Simulation summary

r2SCAN predicts that NaLu2F7 (Cmm2) has a net magnetic moment of 0.00 μB per formula unit.
PBEsol gives BaSrRuSnO₆ (I-4) (remark: another spin order may be lower) a magnetic moment per formula unit of 2.00 μB.
r²SCAN+U predicts that RbTl2UBr6 (R3) has a net magnetic moment of 3.0 μB per formula unit.
r2SCAN gives BiPdO2 (P21/m) a net magnetic moment of 0.00 μB/formula unit.
r2SCAN gives CeNi₂Al₅ (Immm) a total magnetic moment of 0.00 μB per formula unit.
LDA predicts that CuMnVF6 (P42nm) (remark: another spin order may be lower) has a magnetic moment of 7.00 μB/formula unit.
LC-ωPBE gives BaGdO6I (P312) (remark: another spin order may be lower) a magnetic moment of 7.00 μB/formula unit.
PBEsol predicts that UCuAs₂ (P4/nmm) (remark: other calculations of this phase find no net moment) has a magnetic moment of 2.10 μB/formula unit.
r²SCAN+rVV10 gives gallium(III) sulfide (R-3c) a magnetic moment of 0.00 μB per formula unit.
HSEsol predicts that AuAl₃₁Sn₁₆Te₁₆ (P2) has a net magnetic moment per f.u. of 0.00 Bohr magnetons.
r2SCAN gives CrAl₂N₃ (Pmmn) (remark: not the ground state) a net magnetic moment per f.u. of 3.00 Bohr magnetons.
r²SCAN+rVV10 predicts that CsBe₃Si₅P₉ (P222₁) has a net moment of 0.00 μB/formula unit.
r2SCAN gives La4Ni2Ru (I-42d) a total spin moment of 0.00 μB per formula unit.
PBEsol gives ZnNi₂O₄ spinel a net magnetic moment of 2.00 μB per formula unit.
r2SCAN predicts that ScZrTi₂N₅ (Cm) has a magnetic moment of 0.00 μB/formula unit.
r2SCAN predicts that LiNd (Pm-3m) (remark: 4f moments left out; the magnetic order is undecided) has a total spin moment of 0.51 μB/formula unit.
r²SCAN+rVV10 gives Cs₂TaOI₅ (I4mm) a total spin moment of 0.00 μB per formula unit.
r2SCAN predicts that LiScV₂O₇ (C2) has a net magnetic moment per f.u. of 0.01 Bohr magnetons.
r²SCAN+U+rVV10 predicts that Mn₂Ge₃O₈ (C2/m) has a total magnetic moment per formula unit of 0.00 μB.
r2SCAN gives Na₂InSbS₄ (P2/m) a total magnetic moment per formula unit of 0.00 μB.
r2SCAN gives GeSiON₂ (Cm) a magnetic moment of 0.00 μB per formula unit.
r2SCAN gives Cs₂Ru₂O₉ (R-3m) a total magnetic moment of 0.00 μB/formula unit.
r2SCAN predicts that SrIrO4 (P21/c) has a total magnetic moment of 0.00 μB/formula unit.
r2SCAN predicts that Al₃UMo₄O₂₀ (P-1) (remark: the magnetic order is undecided) has a magnetic moment of 0.00 μB/formula unit.
r²SCAN+rVV10 predicts that Sb2TeI (R-3m) has a magnetic moment of 0.00 μB/formula unit.
r²SCAN+rVV10 gives LaNiIn₄ (Cmcm) a net magnetic moment per f.u. of 0.00 Bohr magnetons.
HSE06 gives GdLuO₃ (P3m1) (remark: another spin order may be lower) a magnetic moment of 7.0 μB/formula unit.
r2SCAN predicts that ScRh₃B₂ (P6/mmm) has a total spin moment per formula unit of 0.00 μB.
PBE gives Co2NiPtCu4 (P4mm) (remark: another spin order may be lower) a magnetic moment of 4.06 μB/formula unit.
r²SCAN+U gives Li₂V(PO₄)F₂ (C2) (remark: the magnetic order is undecided) a net magnetic moment per f.u. of 0.00 Bohr magnetons.
r2SCAN gives Nd₂NiRuO₆ (P2₁/c) (remark: 4f moments left out) a total spin moment per formula unit of 0.00 μB.
r2SCAN predicts that K₃InBiAs (Pmc2₁) has a net magnetic moment of 0.00 μB per formula unit.